compound	symmetry	case	method	E_ads of OH (RPBE) [eV]
Ta3SiC	Cmcm	(130) surface, slab: large	RPBE	-0.82